| Formula | Space group | Theory | Result |
|---|---|---|---|
| SbAs<sub>3</sub>O<sub>2</sub>S<sub>4</sub> | Cm, no. 8 | MACE-MPA-0+D3(BJ) (machine-learned potential) | conventional cell volume 380.0 Å³; number of formula units Z 2; volume per atom 19.00 Å³ |
| Ba<sub>2</sub>HfZrO<sub>6</sub> | P4/mmm, no. 123 | PET-OMat-S (machine-learned potential) | conventional cell volume 150.1 Å³; number of formula units Z 1 |